DFT results

When rhombohedral Ba$_{7}$ZrB$_{6}$O$_{18}$ [R$\bar{3}$, no. 148] is calculated with r²SCAN shifted to the HSE06 gap, the onset of direct absorption at 1 per μm is 5.85 eV, the calculated onset above band gap is 0.11 eV, the onset of direct absorption at 10 per μm is 6.01 eV, the direct absorption at 589 nm is 0.00 per μm and the efficiency of an ideal solar cell 0.5 μm thick by direct absorption is 0.0 %.
When SrBa2PbTeSe3 [Pm] is calculated with optB88-vdW, the transverse speed of sound in a polycrystal is 2.047 km/s and the elastic Debye temperature is 205.7 K.
When neutral antisite Ga on the Sc sublattice (site 1 of 2) in rhombohedral AlGa$_{2}$Sc$_{2}$N$_{5}$ [R3m, no. 160] (supercell of 40 atoms) is calculated with HSE06, the calculated widest gap near the Fermi level is 2.613 eV and the calculated gap between filled and empty levels is 2.613 eV.
We ran r²SCAN on tetragonal In$_{2}$Pt$_{2}$La [I4/mmm, no. 139] and found that its bulk modulus is 110 GPa.